Computed values

[r2SCAN meta-GGA] Co₄Ni₇Pt in P1̄: mean Bader basin volume (Co) = 10.5 Å³, mean Bader basin volume (Ni) = 10.6 Å³, mean Bader basin volume (Pt) = 16.3 Å³
[r2SCAN meta-GGA] LaPd₄Te₂ in P4₂/mnm: unscreened plasma energy of free electrons = 2.51 eV, least unscreened plasma energy over polarisations = 1.68 eV, lowest plasmon = 12.60 eV, sunlight absorbed by an opaque piece = 50 %, daylight through a 10 nm film = 30 %, width of hyperbolic range = 0.03 eV
[r2SCAN+rVV10] Sr₂CuO₂Br₂ in I4/mmm, calculated at 300 K: frequency below which heat is carried in 100 nm grains (50%) = 82 cm-1, frequency below which heat is carried in 100 nm grains (90%) = 243 cm-1
[r2SCAN meta-GGA] HfV(PO₄)₃ in R3c: electron mass (in the ab plane) = 5.3 m_e, electron mass (along c) = 4.6 m_e
[r2SCAN meta-GGA] ullmannite-type BiIrTe: highest polar longitudinal frequency = 192 cm-1
[WC] MgLa₂Co₂ in Cmmm, under uniaxial strain of +2.4% in the [001] direction: computed band gap = 0.00 eV
[HSE06 hybrid DFT] KLuTe₂ in R3̄m: computed band gap = 2.00 eV
[r2SCAN meta-GGA] CoNi₂Sn₄ in C2/m: absorption of a small sphere in water (400 to 700 nm) = 13 μm²/μm³, absorption of a small sphere in water (700 to 1350 nm) = 5.3 μm²/μm³